* ferric titanate (C2/c), at 600 K: r2SCAN+U phonon thermal conductivity 3.0 W/m-K, lattice thermal conductivity without isotope scattering 3.0 W/m-K, κ<sub>L</sub> at 100 nm grain size 2.7 W/m-K, phonon thermal diffusivity 0.82 mm²/s, isochoric heat capacity per unit volume 3.66 MJ/(m³ K), C<sub>v</sub>-weighted anharmonic phonon linewidth as % of frequency 7.5
* Ca<sub>2</sub>Mn<sub>3</sub>O<sub>8</sub> (C2/m), at 600 K: r2SCAN+U phonon thermal conductivity 8.1 W/m-K, lattice thermal conductivity without isotope scattering 8.1 W/m-K, κ<sub>L</sub> at 100 nm grain size 5.9 W/m-K, phonon thermal diffusivity 2.5 mm²/s, isochoric heat capacity per unit volume 3.29 MJ/(m³ K), C<sub>v</sub>-weighted anharmonic phonon linewidth as % of frequency 1.8
* NaYbSiO<sub>4</sub> (Pnma), at 300 K: r2SCAN meta-GGA phonon thermal conductivity 5.4 W/m-K, lattice thermal conductivity without isotope scattering 5.4 W/m-K, κ<sub>L</sub> at 100 nm grain size 3.5 W/m-K, phonon thermal diffusivity 2.3 mm²/s, isochoric heat capacity per unit volume 2.37 MJ/(m³ K), C<sub>v</sub>-weighted anharmonic phonon linewidth as % of frequency 1.6
* Ta<sub>3</sub>S<sub>2</sub> (Aem2), at 300 K: r2SCAN meta-GGA (remark: metallic, and in good metals electrons carry most of the heat; the lattice part leaves out scattering by electrons, so may be too high) κ<sub>L</sub>,a 13 W/m-K, phonon thermal conductivity along b 7.6 W/m-K, κ<sub>L</sub>,c 19 W/m-K
* CsVCl3 (P63/mmc), at 300 K: r2SCAN+U+rVV10 κ<sub>L</sub>,a 0.84 W/m-K, phonon thermal conductivity along b 0.84 W/m-K, κ<sub>L</sub>,c 3.9 W/m-K
* MgZnTi<sub>2</sub>O<sub>6</sub> (R3), at 600 K: r2SCAN meta-GGA κ<sub>L</sub>,a 3.6 W/m-K, phonon thermal conductivity along b 3.6 W/m-K, κ<sub>L</sub>,c 3.1 W/m-K
* CuPt-ordered InGaAs<sub>2</sub> (R3m), at 600 K: r2SCAN+rVV10 phonon thermal conductivity 8.4 W/m-K, lattice thermal conductivity without isotope scattering 8.4 W/m-K, κ<sub>L</sub> at 100 nm grain size 4.8 W/m-K, phonon thermal diffusivity 5.2 mm²/s, isochoric heat capacity per unit volume 1.61 MJ/(m³ K), C<sub>v</sub>-weighted anharmonic phonon linewidth as % of frequency 1.9
* V<sub>9</sub>S<sub>8</sub> (P1), at 600 K: r2SCAN meta-GGA phonon thermal conductivity 4.0 W/m-K, lattice thermal conductivity without isotope scattering 4.0 W/m-K, κ<sub>L</sub> at 100 nm grain size 2.9 W/m-K, phonon thermal diffusivity 1.6 mm²/s, isochoric heat capacity per unit volume 2.43 MJ/(m³ K), C<sub>v</sub>-weighted anharmonic phonon linewidth as % of frequency 1.5